Simulation summary

| compound | symmetry | method | remark | result |
|---|---|---|---|---|
| orthorhombic Si1 Ta1 | Cmcm, no. 63 | r2SCAN | - | cell volume per atom 15.1 Å³ per atom |
| amorphous Ti38Ge33Ta29 oxide | - | r²SCAN+rVV10 | a learned potential made the glass | electronic contribution to the dielectric constant 3.89; static dielectric constant ε$_{0}$ 14.6 |